According to r²SCAN+D3(BJ), SbAsP2 (Cm) has an electronic density of states near the Fermi level (within about 0.4 eV) of 0.136 states/eV per atom, a highest phonon frequency at q = 0 for the cell used in the calculation of 394.4 cm^-1 and a ΔE_mix vs. P-3m1 AsP and P-3m1 SbP of 9.321 meV per atom. At the r²SCAN level, ZnTi2HfN (P4/mmm) shows an EFG tensor eigenvalue Vzz for N of 0.85 ×10²¹ V/m², an EFG asymmetry parameter η at the N site of 0.00, an absolute value of eQV_zz/h at the nitrogen nucleus of 0.421 MHz and a maximum nitrogen nuclear quadrupole resonance (NQR) frequency of 0.315 MHz. According to r²SCAN+rVV10, Fm-3m Co2MnSi(211) on I4/mmm TiGa3(101) has an ideal work of separation (W_sep) of 3.76 J/m², a shortest distance across the interface of 2.26 Å and a work function difference (film minus the substrate) of -0.13 eV. According to DD-RSH-CAM, a Gd substitutional in C (Fd-3m) has a zero-phonon line energy E_ZPL for capture of an electron by the defect with charge 0 of 3.02 eV, a ⟨ħω⟩ (e⁻ capture, initial q = 0) of 68 meV and an emission FWHM at 300 K for electron capture in charge state 0 of 0.41 eV. At the HSE level, orthorhombic Sr2Si (Pnma) shows a calculated bandgap of 0.82 eV. According to r²SCAN+U, NiRhCm2O6 (P21/c) has a total magnetic moment of 15 μB per formula unit, a magnetization of 1.48 T and a spin polarization at EF of 100 %. At the r²SCAN level, CoNaK2H6 (Fm-3m) shows an energy above the hull (EAH) of 3 meV per atom, a cohesion energy of 2.45 eV per atom and a density ρ of 2.30 g cm⁻³. At the r²SCAN level, YGe2TaO8 (I-4) shows a direction-averaged hole mass mh (harmonic mean) of 1.585 m0. At the r²SCAN level, Ga2Au5Sr2 (P4/mmm) shows a plasma frequency ωp of 5.23 eV, a root-mean-square Fermi velocity of 8.35 ×10⁵ m/s, an interconnect figure of merit ρλ of 16.4 ×10⁻¹⁶ Ω m², a lowest free-carrier plasma energy of 4.70 eV, a largest principal plasma frequency of 5.48 eV and an electrical resistivity times electron mean free path (ρ·λ) for transport along the best axis of 15.2 ×10⁻¹⁶ Ω m². According to HSE, Ca2CdO3 (Immm) (on the lattice of Ca2MgO3) has a bulk elastic modulus of 178 GPa. At the HSE level, a substitutional Cl impurity at the S site (site 3 of 4) in AgS2 (Cc) (substituted fraction x = 1/32) shows a calculated energy gap between occupied and unoccupied states of 1.260 eV, a total spin magnetic moment of the cell of 1 μ_B and a highest spin magnetic moment among all atomic sites of 0.286 μ_B. At the r²SCAN level, GaNb5Sb2 (I4/mcm) shows an average energy of a set of vacancies of 1.41 eV. According to r²SCAN, ordered Cd0.25Zn0.75Te (I-42m) has an enthalpy of formation of -0.56 eV per atom. At the r²SCAN+rVV10 with HSE06 band edges level, orthorhombic La2TiO5(001) grown on hexagonal SrIn2P2(0001) shows a valence band discontinuity ΔEv (positive if higher in the film) of -2.99 eV and a conduction band discontinuity ΔEc (positive if higher in the film) of 1.10 eV. At the r²SCAN + SOC level, AuKO2 (Pmmm) shows an intrinsic Seebeck coefficient along the a axis at 900 K of -228 μV K⁻¹, a Seebeck coefficient along b at zero doping and T = 900 K of 194 μV K⁻¹ and an intrinsic Seebeck coefficient along the c axis at 900 K of -908 μV K⁻¹. At the r²SCAN level, Sn4PtPd15 (P4/mmm) shows an average QTAIM charge of Pd of -0.22 e, an average QTAIM charge of Pt of -0.26 e and an average QTAIM charge of Sn of 0.88 e. At the the study of a defect (r²SCAN, against HSE06's band edges) level, an interstitial Ag atom in Zn2SiO4 (I-42d) shows a ΔHf of the defect at EF = E_VBM + Eg/2 in its most favorable growth limit of 2.86 eV and an interstitial E_f at EF = Eg/2 (elemental chemical potential) of 2.86 eV. At the r²SCAN level, Cu2ZnSiTe2S2 (Fmm2) shows a Frohlich constant for electrons of 0.359, a conduction-band polaron binding energy of 10 meV, an electron polaron effective mass of 0.32 m0, a Fröhlich electron-phonon coupling parameter for holes of 0.476, a polaron binding energy for holes of 14 meV and a polaronic hole mass of 0.52 m0. According to PBEsol+DMFT, CrSn2Te2F2 (P-4m2) (biaxial ε∥ = +4.5%, (001) plane) (remark: not the ground state) has a largest paramagnetic-state d-shell local moment at long times of 4.369 μ_B and a largest equal-time local magnetic moment of any d shell of 4.457 μ_B. According to r²SCAN, Ba3In2P4O16 (P2_1/c) has an average on-site IFC (Ba) of 92 N/m, an average on-site IFC (In) of 275 N/m, an average on-site IFC (P) of 999 N/m and an average on-site IFC (O) of 327 N/m. At the r²SCAN+rVV10 level, C26H36NiO4P2 (P-1) shows a net spin moment of 0.03 μB per atom. At the r²SCAN level, YPdPtSn (F-43m) shows a reflectance at a wavelength of 450 nm of 22 %, a reflectance at a wavelength of 550 nm of 59 %, a reflectance at a wavelength of 633 nm of 70 % and a reflectance at a wavelength of 650 nm of 71 %. According to r²SCAN+rVV10 shifted to the HSE06 gap, Ba3As2S7 (C2/c) has a real part of the refractive index for E ∥ b at 589 nm of 2.32, an index of refraction for 589 nm light polarized perpendicular to the bc-plane of 2.41 and a refractive index for 589 nm light polarised parallel to the c-axis of 2.44. At the DFT-LDA level, Co2IrSc (P4/mmm) (lattice parameters set to ScIrRh2 values) shows a net spin moment of 0.69 μB per atom.